Task: estimate the HSE result for Zn2Cd2STe3 [R3m] (in the Hg2Zn2STe3 lattice).
Answer: calculated VBM–CBM gap 0.9 eV

Q: What does r²SCAN with HSE06 band edges give for a B monovacancy in Ba2MgB2O6 [R-3m] (remark: further charges may be stable)?
A: The E(2+/1+) - E_VBM is 0.43 eV, the E_CBM - E(2+/1+) is 6.18 eV, the E(1+/1−) - E_VBM is 2.09 eV, the E_CBM - E(1+/1−) is 4.51 eV, the E(1−/2−) - E_VBM is 2.25 eV and the E_CBM - E(1−/2−) is 4.36 eV.

Task: estimate the r²SCAN result for Ga3Ru4Nb [Pmmm].
Answer: average Bader volume of Nb 11.8 Å3, average Bader volume of Ru 16.7 Å3 and average Bader volume of Ga 11.4 Å3

Task: estimate the r²SCAN result for ZnBaSi3O8 [P-1].
Answer: second-order elastic constant C11 136 GPa, second-order elastic constant C12 43.4 GPa, second-order elastic constant C13 51.6 GPa, second-order elastic constant C22 190 GPa, second-order elastic constant C23 73.9 GPa and second-order elastic constant C33 114 GPa

Q: What does r²SCAN+D3(BJ)-ATM give for neutral Se on the S site (site 1 of 6) in Hg3Cd4S6Se [R3m] (42 atoms/cell)?
A: The calculated gap between the highest occupied and lowest unoccupied levels is 0.172 eV.

Q: What does r²SCAN give for Ni4Hf4Si7 [I4/mmm]?
A: The unscreened Drude plasma energy is 2.49 eV, the minimum unscreened plasma energy over polarizations is 2.10 eV, the lowest plasmon frequency is 20.67 eV, the solar-weighted absorptance of an optically thick sample is 47 %, the visible light transmission (VLT) through a 10 nm film is 27 % and the hyperbolic spectral bandwidth Δ(ħω) is 0.00 eV.

Q: What does r²SCAN with HSE06 band edges give for a Mg monovacancy in clinoenstatite (MgSiO3) [P21/c] (lattice site 4e (0.24, 0.01, 0.46), growth environment where the defect forms most readily)?
A: The defect formation energy of the +3 charge state for E_F at the valence band edge is 4.01 eV, the defect formation energy of the -1 charge state for E_F at the valence band edge is 5.17 eV and the defect formation energy of the -2 charge state for E_F at the valence band edge is 8.04 eV.

Task: estimate the HSE result for In4SOTe4 [Imm2] (remark: doubtful: the cell and its end members may not have kept one structure).
Answer: ΔH_mix relative to In2STe2 (I41md) and In2OTe2 (I41md) 0.728 meV per atom

Task: estimate the r²SCAN+U shifted to the HSE06 gap result for Ca2GaMoO6 [P21/c].
Answer: zero-frequency electronic refractive index 2.22, ε_∞ 4.95, n(589 nm) 2.41, Δn (long-wavelength limit) 0.069, Δn(589 nm) 0.169 and direct absorption onset at α = 1 μm⁻¹ 1.84 eV

Q: What does r²SCAN give for Ga3Co4Nb [R-3m]?
A: The second-order elastic constant C11 is 310 GPa, the second-order elastic constant C12 is 126 GPa, the second-order elastic constant C13 is 121 GPa, the second-order elastic constant C33 is 309 GPa, the second-order elastic constant C44 is 72.1 GPa and the second-order elastic constant C14 is -20.0 GPa.

Task: estimate the r²SCAN result for Al5TaTi6 [Cmmm].
Answer: shear modulus G 47.9 GPa, elastic modulus (E) 128 GPa, ν 0.33, ρ 5.13 g/cm3, bulk modulus 127 GPa and universal anisotropic index 6.7

Task: estimate the r²SCAN result for substitutional Li on the Si site in BaSi2 [P6/mmm] (1 of 24 replaced).
Answer: substitutional energy -0.9 eV

Task: estimate the r²SCAN result for AgRu2Y4 [R-3m] (remark: metallic, and in good metals electrons carry most of the heat).
Answer: B/G ratio 3.02, longitudinal speed of sound 4.23 km s⁻¹, shear wave velocity 2.03 km s⁻¹, Debye-averaged speed of sound 2.28 km s⁻¹, Debye temperature (Θ_D) 238 K and glass limit of κ_lat 0.57 W/mK

Task: estimate the r²SCAN result for Zr3HfBN3 [Pm-3m].
Answer: real relative permittivity (n² − k²) at 633 nm -3.0 and imaginary part of the relative permittivity at 633 nm 12

Q: What does HSE03 give for ZnSc2Mg [Fm-3m]?
A: The lowest optical-branch frequency at the BZ center (negative for an imaginary mode) is 132.0 cm-1.

Task: estimate the r²SCAN result for PuInBa2O6 [P-1].
Answer: on-site magnetic moment m_Pu 2.74 μB